Simulation summary

* lanthanum magnesium antimonide LaMg8Sb6 (space group R-3, No. 148): r2SCAN+rVV10 σ_abs/V for a small spherical nanoparticle in water at λ = 400–700 nm 4.6 μm²/μm³, σ_abs/V for a small spherical nanoparticle in water at λ = 700–1350 nm 3.1 μm²/μm³
* lanthanum copper gallium germanide La2Cu3Ga4Ge (space group P-4m2, No. 115): r2SCAN meta-GGA σ_abs/V for a small spherical nanoparticle in water at λ = 400–700 nm 15 μm²/μm³, σ_abs/V for a small spherical nanoparticle in water at λ = 700–1350 nm 5.6 μm²/μm³
* hafnium manganese boride HfMn3B2 (space group P6/mmm, No. 191): r2SCAN meta-GGA σ_abs/V for a small spherical nanoparticle in water at λ = 400–700 nm 14 μm²/μm³, σ_abs/V for a small spherical nanoparticle in water at λ = 700–1350 nm 5.4 μm²/μm³
* intermetallic La2CuAu3 (space group Pmm2, No. 25): r2SCAN meta-GGA σ_abs/V for a small spherical nanoparticle in water at λ = 400–700 nm 30 μm²/μm³, σ_abs/V for a small spherical nanoparticle in water at λ = 700–1350 nm 4.2 μm²/μm³
* Hf2TiN3 (space group I4/mmm): r2SCAN meta-GGA σ_abs/V for a small spherical nanoparticle in water at λ = 400–700 nm 50 μm²/μm³, σ_abs/V for a small spherical nanoparticle in water at λ = 700–1350 nm 1.3 μm²/μm³
* Sr3Zn2In2 (space group C2/m): r2SCAN meta-GGA σ_abs/V for a small spherical nanoparticle in water at λ = 400–700 nm 33 μm²/μm³, σ_abs/V for a small spherical nanoparticle in water at λ = 700–1350 nm 5.4 μm²/μm³
* ThAsTe (space group P4/nmm): r2SCAN+rVV10 σ_abs/V for a small spherical nanoparticle in water at λ = 400–700 nm 8.2 μm²/μm³, σ_abs/V for a small spherical nanoparticle in water at λ = 700–1350 nm 12 μm²/μm³
* intermetallic Nb2Ru3Zn2 (space group C2/m, No. 12): r2SCAN meta-GGA σ_abs/V for a small spherical nanoparticle in water at λ = 400–700 nm 7.3 μm²/μm³, σ_abs/V for a small spherical nanoparticle in water at λ = 700–1350 nm 3.2 μm²/μm³
* intermetallic Ta3Au (space group P4/mmm, No. 123): r2SCAN meta-GGA σ_abs/V for a small spherical nanoparticle in water at λ = 400–700 nm 15 μm²/μm³, σ_abs/V for a small spherical nanoparticle in water at λ = 700–1350 nm 4.2 μm²/μm³
* palladium bismuth antimonide Pd7BiSb2 (space group I4/mmm, No. 139): r2SCAN meta-GGA σ_abs/V for a small spherical nanoparticle in water at λ = 400–700 nm 21 μm²/μm³, σ_abs/V for a small spherical nanoparticle in water at λ = 700–1350 nm 5.2 μm²/μm³
* lanthanum titanium nitride La4TiN5 (space group I4, No. 79): r2SCAN meta-GGA σ_abs/V for a small spherical nanoparticle in water at λ = 400–700 nm 6.7 μm²/μm³, σ_abs/V for a small spherical nanoparticle in water at λ = 700–1350 nm 9.2 μm²/μm³
* intermetallic Mg3Ir (space group P6_3/mmc, No. 194): r2SCAN meta-GGA σ_abs/V for a small spherical nanoparticle in water at λ = 400–700 nm 19 μm²/μm³, σ_abs/V for a small spherical nanoparticle in water at λ = 700–1350 nm 5.7 μm²/μm³
* Mn2VGa (space group P4/mmm): r2SCAN meta-GGA σ_abs/V for a small spherical nanoparticle in water at λ = 400–700 nm 11 μm²/μm³, σ_abs/V for a small spherical nanoparticle in water at λ = 700–1350 nm 4.9 μm²/μm³
* platinum iridium sulfide PtIrS4 (space group C2/m, No. 12): r2SCAN+rVV10 σ_abs/V for a small spherical nanoparticle in water at λ = 400–700 nm 12 μm²/μm³, σ_abs/V for a small spherical nanoparticle in water at λ = 700–1350 nm 7.8 μm²/μm³
* intermetallic Y4NiAl (space group F-43m, No. 216): r2SCAN meta-GGA σ_abs/V for a small spherical nanoparticle in water at λ = 400–700 nm 16 μm²/μm³, σ_abs/V for a small spherical nanoparticle in water at λ = 700–1350 nm 5.8 μm²/μm³
* Pd2RhTe2 (space group Ibam): r2SCAN meta-GGA σ_abs/V for a small spherical nanoparticle in water at λ = 400–700 nm 17 μm²/μm³, σ_abs/V for a small spherical nanoparticle in water at λ = 700–1350 nm 4.9 μm²/μm³